First-principles data

We ran PBEsol on cubic CoFeMoPb [No. 216] (on the lattice of CrFeCoPb) and found that its N(E) within ~0.2 eV of EF is 0.882 states/eV per atom, its average Fermi velocity is 2.006 10⁵ m/s, its spin polarization ratio near the Fermi energy is 56.76 % and its maximum site-projected spin moment is 1.290 μ_B.
When Zn on Te's site in Zn2MoO4(TeO3) [P21] (in the growth that favours it most) is calculated with r2SCAN with HSE06 band edges, the formation energy at the VBM for charge state -1 is 6.04 eV and the formation energy at the VBM for charge state -2 is 8.69 eV.
We ran r2SCAN+rVV10 on Rb6InP3S14 [C2/c] and found that its ∂Eg/∂p is 4.7 meV/GPa, its theoretical V(dE_g/dV) is -0.09 eV, its theoretical direct-gap volume deformation potential aV is -0.11 eV and its bulk modulus B is 18.6 GPa.
We ran HSEsol on hauerite (manganese disulfide) [No. 205] and found that its ΔEf is -0.81 eV/atom. In experiments on it, the formation enthalpy is -225.71 kJ/mol (298 K).